Task: estimate the r2SCAN result for Ag1 K3 O2 (Pnnm).
Answer: energy separation ΔE to the next valence band 0.00 eV